DFT results

* HfZr3GeSi in C2: PET-MAD-S 1.6 (machine-learned potential) cell volume 235.4 Å³, number of formula units Z 2, volume per atom 19.61 Å³
* LaPtPdAl₂ in P4/nmm: PET-OMat-S (machine-learned potential) cell volume 197.9 Å³, number of formula units Z 2
* CsCl-type CsBr: PBE cell volume (Z = 1) 84.72 Å³, volume per atom 42.36 Å³
* HfNb₃N₂ in P4mm: PET-OMat-S (machine-learned potential) cell volume 83.92 Å³, number of formula units Z 1